DFT results

## orthorhombic In4PtIrSc2 [Amm2]
DFT (r2SCAN) results
unit cell volume (16 atoms): 328.6 Å³

## orthorhombic FeMn2Sb [Cmcm]
DFT (r2SCAN) results
unit cell volume (16 atoms): 248.0 Å³

## tetragonal FeO2 [I-42d]
DFT (r2SCAN) results
unit cell volume (Z = 4): 178.1 Å³

## BaSrSn2S6 [Amm2]
DFT (LDA) results
unit cell volume: 456.2 Å³
number of atoms in the cell: 20

## tetragonal Zn3FeMn2 [P4/mmm]
DFT-PBEsol results
remark: not the ground state
unit cell volume: 150.1 Å³
number of atoms in the cell: 12

## tetragonal Ca2SO [P4/mmm]
DFT-PBE results
unit cell volume: 76.75 Å³
number of formula units Z: 1

## tetragonal Hg2ZrSb [I-4m2]
PET-OMAD-S (machine-learned potential) results
unit cell volume (Z = 2): 172.6 Å³

## tetragonal Cu3SbSe4 [I-42m]
DFT (r2SCAN) results
unit cell volume: 362.1 Å³
number of formula units Z: 2
volume per atom: 22.63 Å³

## orthorhombic AgRb2Sb [Cmcm]
rev-vdW-DF2 results
unit cell volume (Z = 4): 594.5 Å³

## tetragonal Lu2CN [P4/mmm]
DFT (r2SCAN) results
unit cell volume (Z = 1): 55.32 Å³

## triclinic Cd6S2Te3Se [P1]
DFT (LDA) results
unit cell volume (Z = 1): 346.5 Å³
volume per atom: 28.88 Å³

## monoclinic W8Nb3Ta [Cm]
DFT (r2SCAN) results
unit cell volume: 396.0 Å³
number of formula units Z: 2
volume per atom: 16.50 Å³

## rhombohedral Al2Co5 [R-3m]
SevenNet-0 (machine-learned potential) results
unit cell volume (hexagonal axes): 239.8 Å³
number of atoms in the cell: 21

## monoclinic Sn2CdPbSe4 [C2/m]
DFT (LDA) results
unit cell volume (16 atoms): 402.8 Å³

## KCoCrF6 [C2/c]
PBE+U results
unit cell volume: 568.1 Å³
number of formula units Z: 4

## CaFe12B6 [R-3m]
DFT (r2SCAN) results
unit cell volume (hexagonal axes, 57 atoms): 600.8 Å³

## L21 Zn2CuAu
DFT-PBEsol results
unit cell volume: 222.9 Å³
number of atoms in the cell: 16
volume per atom: 13.93 Å³

## orthorhombic Al2GaInO6 [Pna21]
DFT (r2SCAN) results
unit cell volume: 413.2 Å³
number of formula units Z: 4

## tetragonal Pd3RhHf8 [P4/mmm]
DFT (r2SCAN) results
unit cell volume (Z = 1): 229.2 Å³

## orthorhombic Pd2Nb [Immm]
DFT (LDA) results
unit cell volume: 89.63 Å³
number of formula units Z: 2

## vacancy-ordered double perovskite ZrCs2Cl6
PET-OMat-S (machine-learned potential) results
unit cell volume: 1248 Å³
number of formula units Z: 4

## Zr2CO [C2/c]
DFT (r2SCAN) results
unit cell volume: 404.2 Å³
number of formula units Z: 8

## gamma-TiCu [P4/nmm]
PET-MAD-S 1.6 (machine-learned potential) results
unit cell volume (4 atoms): 56.55 Å³

## PtTiMoS6 [P3m1]
rev-vdW-DF2 results
unit cell volume (Z = 1): 166.4 Å³
volume per atom: 18.48 Å³

## CsTl2FeCl5 [I4/mcm]
r2SCAN+U+rVV10 results
unit cell volume: 1052 Å³
number of atoms in the cell: 36

## Hf5FeRh4 [P4/mmm]
DFT (r2SCAN) results
unit cell volume: 169.7 Å³
number of formula units Z: 1
volume per atom: 16.97 Å³

## tetragonal CuMnSrAs2 [I-4m2]
DFT (r2SCAN) results
unit cell volume (10 atoms): 205.9 Å³

## BN [F-43m]
PET-OMAD-S (machine-learned potential) results
unit cell volume (8 atoms): 46.85 Å³

## CsRb3Ga4S8 [C2]
DFT-PBE results
unit cell volume: 998.2 Å³
number of atoms in the cell: 32

## orthorhombic NiTiHf [Pnma]
r2SCAN+rVV10 results
unit cell volume (Z = 4): 195.4 Å³

## orthorhombic ZnZr3O [Cmcm]
DFT (LDA) results
unit cell volume (Z = 4): 320.8 Å³

## orthorhombic Ni4MoV [Pmmn]
DFT (r2SCAN) results
unit cell volume (12 atoms): 138.7 Å³
volume per atom: 11.56 Å³